Simulation summary

VSi<sub>5</sub>C<sub>5</sub>Sn in Cm; PBEsol; magnetic moment: 0.48 μB per formula unit
IrPtNiGa in P4/nmm; r²SCAN (remark: another spin order may be lower); magnetic moment: 1.52 μB per formula unit
W<sub>3</sub>CrFe<sub>6</sub>Ge<sub>2</sub> in P3m1; r²SCAN; magnetic moment: 16.03 μB per formula unit
alpha-NaAlO2 in R-3m; r²SCAN; magnetic moment: 0.00 μB per formula unit
Fe2TaSn in Fm-3m; r²SCAN; magnetic moment: 0.00 μB per formula unit
LuCuTe<sub>2</sub> in P3m1; r2SCAN+D4; magnetic moment: 0.00 μB per formula unit
Al<sub>2</sub>SbP in P-4m2; r²SCAN; magnetic moment: 0.00 μB per formula unit
Ni<sub>2</sub>Si<sub>3</sub> in P6<sub>3</sub>/mmc; r²SCAN; magnetic moment: 0.00 μB per formula unit